Crystal & Space group & Method & Result \\
\hline
RbMgBrCl2 & P4/mmm & r2SCAN+rVV10 & valence-band hole effective mass within the ab plane 2.9 m0; hole eff. mass (c direction) 0.84 m0 \\
Hg5 O10 Re2 & P2_1/c, #14 & r2SCAN+rVV10 & effective mass of holes in the [10−1] direction 2.6 m0; hole mass along an axis tilted 11° from [101] 3.4 m0; m*h,b 3.4 m0 \\
Li2MgPuS4 & P2/m & r2SCAN meta-GGA & effective mass of holes at 14° to the a-axis 2.4 m0; mh at 14° to the (001) plane normal 4.7 m0; m*h,b 28 m0 \\
In2 O3 Ti1 & Pnma, #62 & r2SCAN+U & m*h,b 1.4 m0; hole eff. mass (c direction) 2.1 m0; effective hole mass parallel to a 3.0 m0 \\
H2 Na1 Rb1 S2 & I4/m, #87 & r2SCAN meta-GGA & valence-band hole effective mass within the ab plane 1.6 m0; hole eff. mass (c direction) 27 m0 \\
methylammonium hexafluorosilicate & Pnnm, #58 & r2SCAN+rVV10 & effective hole mass parallel to a 9.9 m0 \\
Cl8 Cs1 Cu1 Mn2 & P-3, #147 & r2SCAN+U+rVV10 & valence-band hole effective mass within the ab plane 2.7 m0; hole eff. mass (c direction) 4.5 m0 \\
Bi1 O8 Ru1 Y2 & Cmmm, #65 & r2SCAN meta-GGA & hole eff. mass (c direction) 27 m0; effective hole mass parallel to a 37 m0 \\